Simulation summary

compound	symmetry	system	theory	remark	formation energy for E<sub>F</sub> in the middle of the band gap [eV]
AgCuCdSiS<sub>4</sub>	I-4	substitutional N on the S site (NS), at the allowed chemical potentials that minimize its formation energy	r2SCAN with HSE06 band edges	further charges may be stable	2.47